{"formula": "silver hexafluorotantalate", "sg": "No. 132", "xc": "r2SCAN meta-GGA", "cell volume V [Å³]": 235.2, "number of atoms in the cell": 16}
{"formula": "calcium iridium germanide Ca2IrGe3", "sg": "No. 191", "xc": "DFT (PBEsol)", "cell volume V [Å³]": 257.5, "number of atoms in the cell": 12}
{"formula": "strontium thorium phosphide Sr2ThP2", "sg": "No. 166", "xc": "r2SCAN+rVV10", "cell volume V (hexagonal axes, 15 atoms) [Å³]": 497.2}
{"formula": "In3AsSe3", "sg": "Amm2", "xc": "r2SCANh", "cell volume V [Å³]": 417.1, "number of formula units Z": 2}
{"formula": "yttrium copper titanium oxide Y7Cu16TiO32", "sg": "No. 1", "xc": "HSE06 hybrid DFT", "cell volume V (Z = 1) [Å³]": 597.0}
{"formula": "Zr5In", "sg": "Cmmm", "xc": "DFT (PBEsol)", "cell volume V [Å³]": 262.4, "number of formula units Z": 2}
{"formula": "Na3HfF8", "sg": "Cmcm", "xc": "PET-OMAD-S (machine-learned potential)", "cell volume V (Z = 4) [Å³]": 750.2}
{"formula": "Ba3HfO5", "sg": "I4/mcm", "xc": "HSE06 hybrid DFT", "cell volume V [Å³]": 673.2, "number of formula units Z": 4}